First-principles data

compound & symmetry & system & observed & theory & remark & formation enthalpy [eV atom⁻¹] \\
\hline
SrNiAs & P-6m2 & - & - & r²SCAN & - & -0.88 \\
FePd₈Ni₂ & C2/m & - & - & PET-OMat-S (machine-learned potential) & - & -0.04 \\
CeYTe₃ & Cmcm & - & - & r2SCAN+rVV10 & - & -1.70 \\
FeCo₃B₄ & Pmn2₁ & - & - & r²SCAN & - & -0.24 \\
LiNbO3-type ZnSnO₃ & R3c & - & - & HSE06 & - & -1.58 \\
TaNb & Pmm2 & - & - & RPA@r2SCAN & - & 0.00 \\
LaCoGa₂ & Cmmm & - & - & r²SCAN & - & -0.51 \\
Cu2InSn & Pmmn & started as P21/m & - & LDA & doubtful: it includes the strain energy of another functional's geometry & 0.07 \\
NbF & Cmmm & - & - & r²SCAN & - & -1.61 \\
anti-bixbyite Mg₃N₂ & - & - & formation enthalpy -461.2 kJ/mol (298 K) & r2SCAN+rVV10 & - & -0.96 \\
Sn₂PbCdS₄ & Cmmm & - & - & rSCAN & doubtful: it includes the strain energy of another functional's geometry & -0.54 \\
Rb2ThCl8 & C2/m & - & - & r2SCAN+rVV10 & - & -2.04 \\
Ti₁₀NiSb₅ & I422 & - & - & r²SCAN & - & -0.57 \\
BaPtAs & P-6m2 & - & - & HSE06 & - & -1.13 \\
Sr₆Sn₂Si & P-62m & - & - & r²SCAN & - & -0.62 \\
La₃Y₃Zn₃AlGa₂ & Imm2 & - & - & MACE-MPA-0 (machine-learned potential) & - & -0.44 \\